formula	space group	case	method	remark	surface energy [J/m²]
NbVC	C2/m, No. 12	(010) face, film thickness 9.0 Å	r²SCAN+D3(BJ)-ATM	doubtful: it includes the strain energy of another functional's geometry	3.33
Na2TaVSe4	P-6m2	(11-20) surface, 3.5 Å film	MACE-MPA-0 (machine-learned potential)	-	0.58
LaHg2	P63/mmc	(10-11) surface	r²SCAN	-	0.78
CsAu4	P-6m2, No. 187	(10-13) face	r²SCAN+rVV10	-	0.49
WRu3	Pmmn	(010) surface, ending in half a plane of Ru over WRu	r²SCAN	-	3.30
Tl4AlBr3Cl4	P63, No. 173	(12-31) face	r²SCAN+rVV10	-	0.21
CaGd3N4	Pm-3m, No. 221	(100) face	r²SCAN	-	0.94
wilhelmkleinite (ZnFe2(AsO4)2(OH)2)	-	(011) face, 0.5 H (out of OH) termination above a half-occupied layer of O, a half-occupied layer of Zn, a half-occupied layer of O, OH0.5 (out of OH), FeO, H, O, O, As, O, O, O, Fe and O	r²SCAN+U	-	0.67